Simulation summary

r²SCAN run on MgHfPdIn (space group F-43m) finished: ε″ (interband, 0.5 eV) = 21, ε″ (interband, 0.75 eV) = 33, ε″ (interband, 1 eV) = 39, ε″ (interband, 1.25 eV) = 23, ε″ (interband, 1.5 eV) = 16, ε″ (interband, 2 eV) = 10
r²SCAN run on hexagonal zirconium platinum germanide (Zr6PtGe2) (space group #189) finished: ε″ (interband, 3 eV) = 13, ε″ (interband, 5 eV) = 10
r²SCAN run on tetragonal Ag-Ga compound AgGa2 (space group #140) finished: ε″ (interband, 3 eV) = 8.7, ε″ (interband, 5 eV) = 3.2
r²SCAN run on hexagonal Cu-Au-Ga compound Cu3Au3Ga (space group #176) finished: ε″ (interband, 0.5 eV) = 159, ε″ (interband, 0.75 eV) = 66, ε″ (interband, 1 eV) = 39, ε″ (interband, 1.25 eV) = 22, ε″ (interband, 1.5 eV) = 13, ε″ (interband, 2 eV) = 7.3
r²SCAN run on tetragonal Co-Ni compound Co5Ni4 (space group #139) finished: ε″ (interband, 0.5 eV) = 95, ε″ (interband, 0.75 eV) = 53, ε″ (interband, 1 eV) = 34, ε″ (interband, 1.25 eV) = 27, ε″ (interband, 1.5 eV) = 26, ε″ (interband, 2 eV) = 19
r²SCAN run on tetragonal scandium nickel boride (ScNi4B4) (space group #137) finished: ε″ (interband, 3 eV) = 8.1, ε″ (interband, 5 eV) = 9.1
r²SCAN run on orthorhombic Mg-Co-Ga compound MgCoGa (space group #47) finished: ε″ (interband, 3 eV) = 12, ε″ (interband, 5 eV) = 7.2
r²SCAN run on Ba2RhIrIn4 (space group Amm2) finished: ε″ (interband, 3 eV) = 11, ε″ (interband, 5 eV) = 5.5
r²SCAN run on tetragonal yttrium nickel silicide (Y5Ni2Si) (space group #140) finished: ε″ (interband, 3 eV) = 11, ε″ (interband, 5 eV) = 6.3
r²SCAN run on monoclinic Sc3PTe2 (space group #12) finished: ε″ (interband, 0.5 eV) = 13, ε″ (interband, 0.75 eV) = 15, ε″ (interband, 1 eV) = 7.7, ε″ (interband, 1.25 eV) = 9.9, ε″ (interband, 1.5 eV) = 9.8, ε″ (interband, 2 eV) = 7.3
r²SCAN run on monoclinic Nb-Pt-Ga compound NbPt8Ga2 (space group #12) finished: ε″ (interband, 3 eV) = 19, ε″ (interband, 5 eV) = 7.7
r²SCAN run on tetragonal europium ruthenium arsenide (EuRu2As2) (space group #139) finished: ε″ (interband, 0.5 eV) = 27, ε″ (interband, 0.75 eV) = 28, ε″ (interband, 1 eV) = 18, ε″ (interband, 1.25 eV) = 18, ε″ (interband, 1.5 eV) = 19, ε″ (interband, 2 eV) = 15
r²SCAN run on orthorhombic Mg-Ni-In compound Mg6Ni2In (space group #71) finished: ε″ (interband, 3 eV) = 10, ε″ (interband, 5 eV) = 2.5
r²SCAN run on SrAgAl (space group P21/c) finished: ε″ (interband, 0.5 eV) = 51, ε″ (interband, 0.75 eV) = 50, ε″ (interband, 1 eV) = 40, ε″ (interband, 1.25 eV) = 36, ε″ (interband, 1.5 eV) = 27, ε″ (interband, 2 eV) = 12
r²SCAN+rVV10 run on tetragonal Mg-Au-Bi compound Mg10AuBi4 (space group #87) finished: ε″ (interband, 3 eV) = 15, ε″ (interband, 5 eV) = 5.5
r²SCAN run on perovskite EuPdH3 finished: ε″ (interband, 3 eV) = 4.1, ε″ (interband, 5 eV) = 4.3